DFT results

| Crystal | Symmetry | Case | Theory | Remark | Result |
|---|---|---|---|---|---|
| bixbyite In₂O₃ | - | fluorine–silicon defect pair (F_O–Si_In) | HSE06 hybrid DFT | - | pair binding energy (energy released on pairing) for Fermi level at the host's own trapped hole's level 0.20 eV; pair binding energy (energy released on pairing) for Fermi level in the middle of the gap 0.20 eV; pair binding energy (energy released on pairing) for Fermi level at the conduction band minimum 0.20 eV; pair binding energy (energy released on pairing) for neutral pair from neutral constituents 0.20 eV |
| bixbyite Y₂O₃ | - | germanium–vacancy defect pair (Ge_Y–Va_Y) | HSE06 hybrid DFT | Ge_Y–v_Y(+2) can rearrange into a lower defect; the host may rearrange around Ge_Y–v_Y(+2); a lower state of Ge_Y–v_Y(+2) may be missing; the host may rearrange around v_Y(+1) | pair binding energy (energy released on pairing) for (Ge_Y–Va_Y)⁺² from Ge_Y⁺¹ + Va_Y⁺¹ 0.94 eV |
| beta-Si3N4 | P63/m | C on N's site next to Si on N's site | HSE06 hybrid DFT | the host may rearrange around C_N–Si_N(+4); C_N–Si_N(+4) may not be converged | pair binding energy (energy released on pairing) for (C_N–Si_N)⁺⁴ from C_N⁺¹ + Si_N⁺² + h⁺ 0.85 eV |
| zincblende AlAs | F4̄3m | beryllium–vacancy defect pair (Be_Al–Va_Al) | r2SCAN meta-GGA | the host may rearrange around Be_Al–v_Al(0); Be_Al–v_Al can rearrange into a lower defect; v_Al(+1) can rearrange into a lower defect; v_Al can rearrange into a lower defect | pair binding energy (energy released on pairing) for (Be_Al–Va_Al)⁰ from Be_Al⁻¹ + Va_Al⁺¹ 0.75 eV |
| ZnGaInO₄ | P2/m | magnesium–nitrogen defect pair (Mg_Zn–N_O), an ordered alloy | r2SCAN meta-GGA | Mg_Zn–N_O(+4) has rearranged away from the named sites; Mg_Zn–N_O(+4) may not be converged; N_O(+4) may not be converged | pair binding energy (energy released on pairing) for (Mg_Zn–N_O)⁺⁴ from Mg_Zn⁰ + N_O⁺⁴ -0.70 eV |
| α-Ge | - | aluminum–boron defect pair (Al_Ge–B_Ge) | HSE06 hybrid DFT | - | pair binding energy (energy released on pairing) for Fermi level at the valence band maximum -0.23 eV; pair binding energy (energy released on pairing) for Fermi level in the middle of the gap -0.23 eV; pair binding energy (energy released on pairing) for Fermi level at the conduction band minimum -0.23 eV; pair binding energy (energy released on pairing) for neutral pair from neutral constituents -0.23 eV |
| ZrHfO₄ | Pc | yttrium–yttrium defect pair (Y_Hf–Y_Zr), an ordered alloy | PBE0 | - | pair binding energy (energy released on pairing) for (Y_Hf–Y_Zr)⁰ from Y_Hf⁰ + Y_Zr⁰ 0.53 eV; pair binding energy (energy released on pairing) for (Y_Hf–Y_Zr)⁻² from Y_Hf⁻¹ + Y_Zr⁻¹ -0.12 eV |
| B4 ZnO | - | copper–gallium defect pair (Cu_Zn–Ga_Zn) | HSE06 hybrid DFT | - | pair binding energy (energy released on pairing) for (Cu_Zn–Ga_Zn)⁺¹ from Cu_Zn⁰ + Ga_Zn⁺¹ 0.08 eV; pair binding energy (energy released on pairing) for (Cu_Zn–Ga_Zn)⁰ from Cu_Zn⁰ + Ga_Zn⁺¹ + e⁻ 0.33 eV |
| monoclinic ZrO₂ | P2₁/c | hafnium–fluorine defect pair (Hf_Zr–Fᵢ) | PBE0 | Hf_Zr–F_i can rearrange into a lower defect; F_i can rearrange into a lower defect | pair binding energy (energy released on pairing) for (Hf_Zr–Fᵢ)⁻¹ from Hf_Zr⁰ + Fᵢ⁻¹ 0.00 eV |
| α-Al₂O₃ | R3̄c | carbon–carbon defect pair (C_Al–C_Al) | HSE06 hybrid DFT | C_Al–C_Al(-4) may not be converged; the host may rearrange around C_Al(-3) | pair binding energy (energy released on pairing) for (C_Al–C_Al)⁻⁴ from C_Al⁻³ + C_Al⁻¹ 4.72 eV |
| CuAu-type GaInAs₂ | - | silicon–zinc defect pair (Si_Ga–Zn_Ga), an ordered alloy | r2SCAN meta-GGA | - | pair binding energy (energy released on pairing) for (Si_Ga–Zn_Ga)⁰ from Si_Ga⁺¹ + Zn_Ga⁻¹ 0.29 eV |
| β-Ga₂O₃ | C2/m | vacancy–hydrogen defect pair (Va_Ga–Hᵢ) | PBE0 | v_Ga–H_i(+2) can rearrange into a lower defect; the host may rearrange around v_Ga–H_i(+2); v_Ga–H_i can rearrange into a lower defect; v_Ga(+1) can rearrange into a lower defect; the host may rearrange around v_Ga(+1); v_Ga can rearrange into a lower defect | pair binding energy (energy released on pairing) for (Va_Ga–Hᵢ)⁺² from Va_Ga⁺¹ + Hᵢ⁺¹ 1.17 eV |
| Si-I | - | antimony–hydrogen defect pair (Sb_Si–Hᵢ) | HSE06 hybrid DFT | - | pair binding energy (energy released on pairing) for (Sb_Si–Hᵢ)⁺² from Sb_Si⁺¹ + Hᵢ⁺¹ -0.44 eV; pair binding energy (energy released on pairing) for (Sb_Si–Hᵢ)⁰ from Sb_Si⁺¹ + Hᵢ⁻¹ 1.04 eV |
| zinc-blende GaP | F-43m | vacancy of Ga next to a vacancy of P | r2SCAN meta-GGA | the host may rearrange around v_Ga–v_P(-4); v_Ga can rearrange into a lower defect; v_P can rearrange into a lower defect | pair binding energy (energy released on pairing) for (Va_Ga–Va_P)⁻⁴ from Va_Ga⁻³ + Va_P⁻¹ 0.54 eV |
| fluorite CaF₂ | - | yttrium–fluorine defect pair (Y_Ca–Fᵢ) | HSE06 hybrid DFT | the host may rearrange around Y_Ca–F_i(-2); the host may rearrange around Y_Ca(-1) | pair binding energy (energy released on pairing) for Fermi level at the conduction band minimum -0.16 eV |
| zircon-type HfSiO₄ | - | nitrogen–titanium defect pair (N_O–Ti_Hf) | r2SCAN meta-GGA | - | pair binding energy (energy released on pairing) for (N_O–Ti_Hf)⁻³ from N_O⁻¹ + Ti_Hf⁻² -1.01 eV |
| monoclinic HfO₂ | P2₁/c | nitrogen–nitrogen defect pair (Nᵢ–Nᵢ) | PBE0 | N_i can rearrange into a lower defect | pair binding energy (energy released on pairing) for (Nᵢ–Nᵢ)⁺⁴ from Nᵢ⁺² + Nᵢ⁺² 0.00 eV; pair binding energy (energy released on pairing) for (Nᵢ–Nᵢ)⁺² from Nᵢ⁺¹ + Nᵢ⁺¹ 1.96 eV; pair binding energy (energy released on pairing) for (Nᵢ–Nᵢ)⁰ from Nᵢ⁰ + Nᵢ⁰ 3.18 eV; pair binding energy (energy released on pairing) for (Nᵢ–Nᵢ)⁻¹ from Nᵢ⁻¹ + Nᵢ⁰ 2.42 eV; pair binding energy (energy released on pairing) for (Nᵢ–Nᵢ)⁻² from Nᵢ⁻¹ + Nᵢ⁻¹ 1.60 eV |
| quartz (SiO₂) | P3₂21 | carbon–sulfur defect pair (C_Si–S_O) | r2SCAN meta-GGA | C_Si–S_O can rearrange into a lower defect | pair binding energy (energy released on pairing) for (C_Si–S_O)⁺¹ from C_Si⁰ + S_O⁺¹ 1.42 eV; pair binding energy (energy released on pairing) for (C_Si–S_O)⁰ from C_Si⁰ + S_O⁰ 0.97 eV |
| ZnTe | F4̄3m | aluminum–vacancy defect pair (Al_Zn–Va_Zn) | r2SCAN meta-GGA | - | pair binding energy (energy released on pairing) for (Al_Zn–Va_Zn)⁻¹ from Al_Zn⁺¹ + Va_Zn⁻² 0.68 eV |
| wurtzite GaN | P6₃mc | calcium–lithium defect pair (Ca_Ga–Li_Ga) | HSE06 hybrid DFT | - | pair binding energy (energy released on pairing) for Fermi level in the middle of the gap -0.37 eV; pair binding energy (energy released on pairing) for Fermi level at the conduction band minimum -0.94 eV |
| C | Fd3̄m | beryllium–phosphorus defect pair (Be_C–P_C) | HSE06 hybrid DFT | - | pair binding energy (energy released on pairing) for (Be_C–P_C)⁺¹ from Be_C⁰ + P_C⁺¹ 1.70 eV; pair binding energy (energy released on pairing) for (Be_C–P_C)⁰ from Be_C⁻¹ + P_C⁺¹ 1.57 eV; pair binding energy (energy released on pairing) for (Be_C–P_C)⁻¹ from Be_C⁻² + P_C⁺¹ 2.04 eV |
| zincblende InP | - | zinc–hydrogen defect pair (Zn_In–Hᵢ) | r2SCAN meta-GGA | - | pair binding energy (energy released on pairing) for (Zn_In–Hᵢ)⁰ from Zn_In⁻¹ + Hᵢ⁺¹ 0.84 eV |
| tetragonal SnO | - | indium–indium defect pair (In_Sn–In_Sn) | r2SCAN meta-GGA | - | pair binding energy (energy released on pairing) for (In_Sn–In_Sn)⁻² from In_Sn⁻¹ + In_Sn⁻¹ -0.18 eV |
| tetragonal rutile SnO₂ | - | zinc–zinc defect pair (Zn_Sn–Zn_Sn) | HSE06 hybrid DFT | Zn_Sn–Zn_Sn(-4) may not be converged | pair binding energy (energy released on pairing) for Fermi level at the conduction band minimum -1.52 eV |